Calculated properties

r²SCAN predicts that a neutral Dy vacancy defect in DyOs₂Si₂ (I4/mmm) (Dy-rich) has a defect formation energy of 5.20 eV.

HSE predicts that a neutral O vacancy in α-LiAlO2 (R-3m) (O-rich) has a defect formation energy of 7.04 eV.

r2SCAN+SOC predicts that a neutral La vacancy in LaTa2Ru3 (P4/mmm) (24-atom cell, from the pure elements) (remark: doubtful: it includes the strain energy of another functional's geometry) has a defect formation energy of 2.24 eV.

r2SCAN+rVV10 predicts that a neutral Sb vacancy defect (site 3 of 4) in Sb₈Se₃ (C2/m) (44-atom cell, Se-rich) (remark: doubtful: it includes the strain energy of another functional's geometry) has a defect formation energy of 0.13 eV.

GGA-PBEsol gives a neutral Zr vacancy defect in NiZrF₆ (R3̄) (32-atom cell, from the pure elements) (remark: doubtful: two programs disagree under PBEsol) a defect formation energy of 16.38 eV.

r²SCAN gives a neutral Ru vacancy defect in BaRu₂Ge₂ (Fddd) (Ru-rich) a defect formation energy of 1.41 eV.

r2SCAN+rVV10 gives a neutral Sb vacancy defect in Ca₅Sb₃ (P6₃/mcm) (Sb-rich) a defect formation energy of 3.85 eV.

r²SCAN predicts that a neutral Ca vacancy defect in Sr₅CaO₆ (C2/m) (Ca-rich) has a defect formation energy of 8.62 eV.

PET-OMAD-S (machine-learned potential) predicts that a neutral Cu vacancy (12-fold site) in SrCu12 (C2/m) (26-atom cell, Cu-rich) has a defect formation energy of 0.93 eV.

BEEF-vdW gives a neutral Si-on-Pd antisite in ZrPdSi (Pnma) (24-atom cell, from the pure elements) a defect formation energy of 1.55 eV.

r2SCAN+rVV10 gives a neutral Hf vacancy in HfSeH2 (R-3m) (32-atom cell, from the pure elements) a defect formation energy of 6.42 eV.

GGA-PBEsol predicts that neutral interstitial C in Ta₆NbMo (Cmmm) (32-atom cell, from the pure elements) has a defect formation energy of -0.98 eV.